Simulation summary

[PET-MAD-S 1.6 (machine-learned potential)] BeCd2ZnTe4 (space group R3m): unit cell volume (hexagonal axes, Z = 3) = 726.0 Å³
[PBEsol] GaInAlTe₃ (space group C2/m): cell volume (Z = 4) = 623.4 Å³, volume per atom = 25.97 Å³
[r2SCAN] Na₂KAsO₄ (space group I-42m): conventional cell volume (Z = 2) = 238.0 Å³
[GFN1-xTB (tight binding)] SiGe₇ (space group I-42m): volume of the conventional unit cell (16 atoms) = 384.6 Å³
[PBEsol] PdTe (space group R3m): unit cell volume (hexagonal axes) = 395.2 Å³, number of atoms in the cell = 18, volume per atom = 21.95 Å³
[LDA] Zn₂MgSe₃ (space group P3m1): cell volume = 277.1 Å³, number of atoms in the cell = 12
[PBEsol] Li3Al2 (space group R-3m): unit cell volume (hexagonal axes, Z = 3) = 241.0 Å³
[r2SCAN] CdLi₂SiS₄ (space group I-4): unit cell volume = 333.5 Å³, number of formula units Z = 2, volume per atom = 20.84 Å³
[PBE] YSc2N3 (space group C2/m): unit cell volume = 301.6 Å³, number of atoms in the cell = 24
[r²SCAN+SOC] Ga₂Zn₂AlBa (space group P-3m1): volume of the unit cell = 128.6 Å³, number of atoms in the cell = 6
[PET-OMat-S (machine-learned potential)] InCuAuCo (space group F-43m): volume of the conventional unit cell = 243.3 Å³, number of atoms in the cell = 16, volume per atom = 15.21 Å³
[PBE] PdCo (space group R-3m): unit cell volume (hexagonal axes, 6 atoms) = 80.18 Å³, volume per atom = 13.36 Å³
[r²SCAN+rVV10] AlIn₂AsP₂ (space group P6₃mc): cell volume V = 879.1 Å³, number of atoms in the cell = 36
[PBEsol] B1 SrS: unit-cell volume = 213.5 Å³, number of formula units Z = 4
[GFN1-xTB (tight binding)] In3Al2P3As2 (space group R3m): unit cell volume (hexagonal axes, 30 atoms) = 734.2 Å³, volume per atom = 24.47 Å³
[r²SCAN+D3(BJ)] Nb₃TaSe₂ (space group P4mm): unit cell volume = 112.4 Å³, number of atoms in the cell = 6, volume per atom = 18.73 Å³
[HSE12s] Pt2Mg3 (space group P-3m1): unit cell volume = 92.13 Å³, number of formula units Z = 1
[PET-OMAD-S (machine-learned potential)] Al₂Sc₃BN₆ (space group Cm): cell volume V = 286.3 Å³, number of formula units Z = 2, volume per atom = 11.93 Å³
[PBE] stannite SnCoAg₂S₄: volume of the conventional unit cell = 371.6 Å³, number of atoms in the cell = 16, volume per atom = 23.22 Å³
[r²SCAN+rVV10] TlCsI₂Br₆ (space group P-1): unit cell volume (10 atoms) = 388.8 Å³, volume per atom = 38.88 Å³
[r2SCAN] Al₂PtTe₄ (space group I4/m): volume of the conventional unit cell (Z = 2) = 425.5 Å³
[HSEsol+SOC] Sn₂Pt (space group I4/mcm): cell volume V = 242.9 Å³, number of formula units Z = 4
[PBEsol] InScYN₃ (space group Imm2): unit cell volume = 152.6 Å³, number of formula units Z = 2
[r2SCAN] Zr2Ni2Sn (space group Cmmm): volume of the conventional unit cell (10 atoms) = 175.5 Å³